First-principles data

1. Fe2S3 (Imm2): r²SCAN unit-cell volume (10 atoms) 212.7 Å³
2. trigonal Cs2Ag3 (P-3m1, trigonal): PBEsol unit cell volume 216.1 Å³, number of formula units Z 1